First-principles data

compound	space group	theory	remark	result
Al₃InAg₄K₈As₈	P4̄2m	r2SCAN+rVV10	-	unit cell volume (24 atoms) 597.6 Å³
Au₂CaSrSi₂	P3̄m1	r2SCAN	-	unit cell volume 140.1 Å³; number of formula units Z 1
Sn4SSe3	P4/mmm	PBEsol	-	unit cell volume (8 atoms) 204.7 Å³
NaB₁₅	Imma	HSE06+D3	-	unit cell volume (64 atoms) 489.0 Å³
Cr₂MgO₄	Fd3̄m	r2SCAN	not the ground state	unit cell volume 583.9 Å³; number of atoms in the cell 56
Ca₂SeTe	P4/mmm	rev-vdW-DF2	-	unit cell volume (4 atoms) 116.9 Å³; volume per atom 29.24 Å³
In₂BP₃O₁₂	P6₃/m	r2SCAN	-	unit cell volume 454.0 Å³; number of atoms in the cell 36
ZrCl₄	P2/c	r2SCANh	-	unit cell volume 295.8 Å³; number of atoms in the cell 10
ZrSn3O8	Fmm2	PBE	-	unit cell volume (Z = 4) 1479 Å³
PtTa	Pmma	optB88-vdW	-	unit cell volume (4 atoms) 66.10 Å³
hcp La	-	PBEsol	-	unit cell volume (2 atoms) 69.61 Å³; volume per atom 34.81 Å³
Sn2VO4	P42/mbc	PBE+U	-	unit cell volume 439.3 Å³; number of formula units Z 4
HfZrGe2O8	I-4	PBE	-	unit cell volume 256.8 Å³; number of formula units Z 2
Na3SbO4	P2/c	r2SCAN+rVV10	-	unit cell volume (Z = 2) 191.4 Å³; volume per atom 11.96 Å³
Nb₄Al	C2/m	SG4	-	unit cell volume (10 atoms) 172.1 Å³
VHfSc₂O	P4/mmm	CHGNet 0.3.0 (machine-learned potential)	not the ground state	unit cell volume (5 atoms) 88.68 Å³